We ran revTPSS on CaPdAl₆ (space group P4/mmm) and found that its volume of the unit cell is 153.0 Å³, its number of atoms in the cell is 8 and its volume per atom is 19.12 Å³.
When MgAu₆Zn₅ (space group Immm) is calculated with r2SCAN meta-GGA, the unit-cell volume (24 atoms) is 381.4 Å³.